DFT results

When In₃GaAsSb₃ (Pm) is calculated with SOGGA, the lowest optical phonon at the zone centre (negative if imaginary) is 23.99 cm⁻¹.

We ran HSE06+D3 on ZrCl₄ (I4̄2m) and found that its lowest optical phonon at the zone centre (negative if imaginary) is 50.94 cm⁻¹.

When LiYPdSi (F4̄3m) is calculated with PET-OMat-S (machine-learned potential), the lowest optical phonon at the zone centre (negative if imaginary) is 149.0 cm⁻¹, the mean lattice thermal conductivity at 300 K is 2.527 W/(m K) and the mean lattice thermal conductivity at 300 K with a single isotope of each element is 2.572 W/(m K).

We ran DFT-PBEsol on CaLa₂Ga₃ (P4/mmm) and found that its lowest optical phonon at the zone centre (negative if imaginary) is 59.26 cm⁻¹.

We ran DFT-PBEsol on AgCuGa₂S₂Te₂ (C2) and found that its lowest optical phonon at the zone centre (negative if imaginary) is 30.70 cm⁻¹.

When MoPt4 (I4/m) is calculated with DFT-HSE06, the lowest optical phonon at the zone centre (negative if imaginary) is 114.6 cm⁻¹.

When SnGe₂STe₂ (P3m1) is calculated with DFT-PBEsol, the lowest optical phonon at the zone centre (negative if imaginary) is 59.73 cm⁻¹.

When ZnMoO4 (I41/a) (at 12 GPa) is calculated with PET-OMat-S (machine-learned potential), the lowest optical phonon at the zone centre (negative if imaginary) is -89.41 cm⁻¹.

When SrSb₂SnO₆ (R3) is calculated with DFT-r2SCAN (remark: doubtful), the lowest optical phonon at the zone centre (negative if imaginary) is 27.68 cm⁻¹, the mean electronic relative permittivity is 3.551, the long-wavelength refractive index (mean over directions) is 1.884 and the birefringence (extraordinary less ordinary index) is -0.048.

We ran PET-OMat-S (machine-learned potential) on MgVRu₂ (P4/mmm) and found that its lowest optical phonon at the zone centre (negative if imaginary) is 69.60 cm⁻¹.

When Ti₂RhPtZn₂ (P6̄m2) is calculated with DFT-r2SCAN, the lowest optical phonon at the zone centre (negative if imaginary) is -35.60 cm⁻¹.

When InGaS₂Se (Cmc2₁) (uniaxially strained by -2.25% along [010], zero transverse strain) is calculated with DFT (LDA), the lowest optical phonon at the zone centre (negative if imaginary) is 41.71 cm⁻¹.

We ran r²SCAN+D3(BJ) on CuAlS₂ (Pm) (external pressure of 0.5 GPa) and found that its lowest optical phonon at the zone centre (negative if imaginary) is 93.00 cm⁻¹.

When Ca₃SeC₃ (Cmmm) (uniaxially strained by +1.5% along [010], zero transverse strain) is calculated with PET-MAD-S 1.6+D3(BJ) (machine-learned potential), the lowest optical phonon at the zone centre (negative if imaginary) is 51.16 cm⁻¹.

When H2SO4 (C2/c) (at 1.5 GPa) is calculated with PET-OMAD-S+D3(BJ) (machine-learned potential), the lowest optical phonon at the zone centre (negative if imaginary) is 61.95 cm⁻¹.

We ran DFT-PBEsol on CaAl₂S₄ (I4/m) and found that its lowest optical phonon at the zone centre (negative if imaginary) is -82.89 cm⁻¹.

When Ti₅Co (P4/mmm) is calculated with PET-OMat-S (machine-learned potential), the lowest optical phonon at the zone centre (negative if imaginary) is 93.42 cm⁻¹.

When HfZrS₃Te (P3m1) is calculated with rVV10, the lowest optical phonon at the zone centre (negative if imaginary) is 25.20 cm⁻¹.

We ran DFT-r2SCAN on Na₂MgHgF₆ (R3) (-1% strain applied along the [11̄00] axis) and found that its lowest optical phonon at the zone centre (negative if imaginary) is 104.7 cm⁻¹, its mean electronic relative permittivity is 2.213 and its long-wavelength refractive index (mean over directions) is 1.488.

We ran DFT (LDA) on MnPb4 (Im-3m) and found that its lowest optical phonon at the zone centre (negative if imaginary) is -33.91 cm⁻¹.

When TiMo₂Si₂C₅ (R3m) (biaxially strained by +2% in the (0001) plane, cell otherwise fixed) is calculated with PET-OMAD-S (machine-learned potential), the lowest optical phonon at the zone centre (negative if imaginary) is 49.14 cm⁻¹.

We ran optB88-vdW on CH₃Cl (Cmc2₁) and found that its lowest optical phonon at the zone centre (negative if imaginary) is 78.84 cm⁻¹.

When Mg2GeO4 (Fd-3m) (+2.4% uniaxial strain along [001]) is calculated with DFT-r2SCAN, the lowest optical phonon at the zone centre (negative if imaginary) is 194.5 cm⁻¹, the mean lattice thermal conductivity at 300 K is 30.07 W/(m K), the lattice thermal conductivity across the c axis at 300 K is 30.78 W/(m K), the lattice thermal conductivity along the c axis at 300 K is 28.67 W/(m K) and the mean lattice thermal conductivity at 300 K with a single isotope of each element is 31.25 W/(m K).

When TaCu₃ (Pm3̄m) is calculated with HSE12, the lowest optical phonon at the zone centre (negative if imaginary) is 87.04 cm⁻¹.

When NiB (Cmcm) (+6.75% shear strain between [100] and [010]) is calculated with DFT-HSE06, the lowest optical phonon at the zone centre (negative if imaginary) is 202.7 cm⁻¹.

We ran r²SCAN+D3(BJ)-ATM on Y₂AlN₃ (Immm) ((010) biaxial strain, ε = +0.8%) and found that its lowest optical phonon at the zone centre (negative if imaginary) is -290.2 cm⁻¹, its mean electronic relative permittivity is 7.696 and its long-wavelength refractive index (mean over directions) is 2.774.

We ran DFT-r2SCAN on Ge₄Si (R3m) and found that its lowest optical phonon at the zone centre (negative if imaginary) is 50.87 cm⁻¹.

When LaNiAl₄Ge₂ (R3̄m) ((0001) biaxial strain, ε = +2%) is calculated with MACE-MPA-0 (machine-learned potential), the lowest optical phonon at the zone centre (negative if imaginary) is 60.75 cm⁻¹.

When Ag₃PO₄ (R3c) is calculated with DFT-r2SCAN, the lowest optical phonon at the zone centre (negative if imaginary) is 28.83 cm⁻¹.

We ran DFT-PBEsol on InAl₂As₂Bi (Pm) and found that its lowest optical phonon at the zone centre (negative if imaginary) is 10.75 cm⁻¹.

We ran DFT (LDA) on Sr₂SeH₂ (I4/mmm) and found that its lowest optical phonon at the zone centre (negative if imaginary) is 104.4 cm⁻¹.

When WO₂F₂ (Cmcm) is calculated with DFT (LDA), the lowest optical phonon at the zone centre (negative if imaginary) is 53.97 cm⁻¹.